Calculated properties

BEEF-vdW gives NaCuNb$_2$S$_4$ (space group R-3m) a volume of 18.3 Å³/atom.